DFT results

Q: What does DFT-r2SCAN give for AlZn₅Pd₄ in C2/m, #12?
A: The reflectivity at 450 nm is 39 %, the reflectivity at 550 nm is 65 %, the reflectivity at 633 nm is 85 % and the reflectivity at 650 nm is 87 %.

Q: What does DFT-r2SCAN give for Ni₉Cr₂Mo in P4/mmm, #123?
A: The reflectivity at 450 nm is 67 %, the reflectivity at 550 nm is 66 %, the reflectivity at 633 nm is 65 % and the reflectivity at 650 nm is 65 %.

Q: What does DFT-r2SCAN give for ZnPtNiLa in R3m, #160?
A: The reflectivity at 450 nm is 53 %, the reflectivity at 550 nm is 59 %, the reflectivity at 633 nm is 60 % and the reflectivity at 650 nm is 61 %.

Task: estimate the DFT-r2SCAN result for WPt4Cu in C2/m.
Answer: reflectivity at 450 nm 62 %, reflectivity at 550 nm 60 %, reflectivity at 633 nm 63 % and reflectivity at 650 nm 64 %